Calculations on PdCu3Al2 [Fddd] with DFT-r2SCAN yield a second-order elastic constant C44 of 84.4 GPa, a second-order elastic constant C55 of 2.9 GPa and a second-order elastic constant C66 of 86.0 GPa.
With DFT-r2SCAN, we obtain for LaYPd4Sn2 [P-6m2] a second-order elastic constant C11 of 176 GPa, a second-order elastic constant C12 of 88.6 GPa, a second-order elastic constant C13 of 71.7 GPa, a second-order elastic constant C33 of 130 GPa and a second-order elastic constant C44 of 35.5 GPa.
With r²SCAN+U, we obtain for CsGdMnO3 [Cmcm] (remark: elastically unstable) a second-order elastic constant C44 of -2.8 GPa, a second-order elastic constant C55 of 51.5 GPa and a second-order elastic constant C66 of 10.5 GPa.
Calculations on NaBa3Y3Si6O20 [Ama2] with DFT-r2SCAN yield a second-order elastic constant C11 of 193 GPa, a second-order elastic constant C12 of 71.7 GPa, a second-order elastic constant C13 of 51.2 GPa, a second-order elastic constant C22 of 156 GPa, a second-order elastic constant C23 of 56.2 GPa and a second-order elastic constant C33 of 156 GPa.
With r²SCAN+rVV10, we obtain for Sr6P3N [R-3] a second-order elastic constant C11 of 70.5 GPa, a second-order elastic constant C12 of 28.9 GPa, a second-order elastic constant C13 of 31.1 GPa, a second-order elastic constant C33 of 31.5 GPa, a second-order elastic constant C44 of 14.8 GPa and a second-order elastic constant C14 of -2.5 GPa.
Calculations on Sb2AsTe [R-3m] with r²SCAN+rVV10 yield a second-order elastic constant C11 of 86.6 GPa, a second-order elastic constant C12 of 45.4 GPa, a second-order elastic constant C13 of 63.5 GPa, a second-order elastic constant C33 of 72.3 GPa, a second-order elastic constant C44 of 37.8 GPa and a second-order elastic constant C14 of 23.3 GPa.
With DFT-r2SCAN, we obtain for NiPt2Ge4 [R-3m] a second-order elastic constant C11 of 185 GPa, a second-order elastic constant C12 of 125 GPa, a second-order elastic constant C13 of 95.7 GPa, a second-order elastic constant C33 of 269 GPa, a second-order elastic constant C44 of 41.0 GPa and a second-order elastic constant C14 of 5.6 GPa.
With DFT-r2SCAN, we obtain for ZrNbMn [Imma] a second-order elastic constant C44 of 63.9 GPa, a second-order elastic constant C55 of 46.1 GPa and a second-order elastic constant C66 of 60.3 GPa.
With DFT-r2SCAN, we obtain for BaRh2B2N [I4/mmm] a second-order elastic constant C11 of 204 GPa, a second-order elastic constant C12 of 190 GPa, a second-order elastic constant C13 of 103 GPa, a second-order elastic constant C33 of 341 GPa, a second-order elastic constant C44 of 67.6 GPa and a second-order elastic constant C66 of 140 GPa.
With DFT-r2SCAN, we obtain for Hf3Ni4Bi4 [I-42m] a second-order elastic constant C11 of 195 GPa, a second-order elastic constant C12 of 65.5 GPa, a second-order elastic constant C13 of 64.8 GPa, a second-order elastic constant C33 of 189 GPa, a second-order elastic constant C44 of 55.5 GPa and a second-order elastic constant C66 of 60.9 GPa.
Calculations on Mg3Pt5 [Cmmm] with DFT-r2SCAN yield a second-order elastic constant C44 of 111 GPa, a second-order elastic constant C55 of 86.4 GPa and a second-order elastic constant C66 of 105 GPa.
With DFT-r2SCAN, we obtain for dolerophanite (copper oxysulfate) (remark: elastically unstable) a second-order elastic constant C46 of 22.8 GPa.